Crystal; Space group; Theory; Remark; Result
Bi2Te2S(0001) covered by Ni2Si(101); -; r2SCAN+rVV10; this method failed a lab check: work of separation; interfacial work of separation 0.97 J/m^2
Cs2LaReN4; P21; r2SCAN; -; incompressibility 41 GPa
Tc3KAs2; C2/m; r2SCAN; -; "shear modulus μ 31 GPa; Young's modulus (Y) 81 GPa"
AlCuRhTi; F-43m; r2SCAN; -; "density of states within about 0.2 eV of the Fermi energy 0.748 states/eV per atom; average Fermi velocity 3.079 10⁵ m/s; ħω_p (directional average) 3.898 eV; direction-averaged ρλ 10.75 10⁻¹⁶ Ω m²"